crystal  space group  functional  indirect-gap exciton binding energy corrected for screening by lattice polarization [eV]  binding energy of the lowest excitonic state corrected for screening by lattice polarisation [eV]  ground-state exciton radius with lattice screening [Å]  energy below which phonons contribute 90% of the ionic screening [meV]  fraction of the lowest exciton's binding energy lost to lattice screening [%]  ratio E_b/ħω_ph for the direct exciton and the highest-frequency polar phonons
RbInBr2  Amm2  r2SCAN+rVV10  0.0588  0.0588  12.5  19  60  4.30